Computed values

L12 AgAu₃ (Pm3̄m, #221) | DFT-r2SCAN | unit cell volume (Z = 1) 69.76 Å³
orthorhombic Cr₂V₃W₃ (Immm, #71) | DFT-r2SCAN | unit cell volume (Z = 2) 220.4 Å³